TM gives tetragonal Mo₈SiGe₃ (space group P422) a cell volume of 179.5 Å³, a number of formula units Z of 1 and a volume per atom of 14.96 Å³.
DFT-r2SCAN gives Hf2PdH2 (space group I4/mmm) a cell volume of 124.7 Å³ and a number of atoms in the cell of 10.